First-principles data

Cs3RbPd2TeSe3 in P1, No. 1 by DFT (r2SCAN) => direction-averaged n(0) 2.443